First-principles data

compound & symmetry & system & theory & result & expt. \\
\hline
cubic GdVF$_6$ & Fm-3m, #225 & - & HSE & calculated minimum vertical gap between the valence and conduction bands 3.73 eV & - \\
orthorhombic RbNaAg$_2$Br$_4$ & I222, #23 & - & r2SCAN+rVV10 & calculated minimum vertical gap between the valence and conduction bands 2.74 eV & - \\
monoclinic Re$_4$Si$_7$ & Cm, #8 & with r2SCAN cell and atomic positions & HISS & calculated minimum vertical gap between the valence and conduction bands 0.58 eV & ReSi1.75 (alloy, triclinic, P1): smallest direct gap = 0.36 eV (298 K, optical measurements) \\
monoclinic YAlSe$_3$ & Pm, #6 & - & HSE & calculated minimum vertical gap between the valence and conduction bands 2.48 eV; calculated band-gap energy (incl. SOC) 2.40 eV & - \\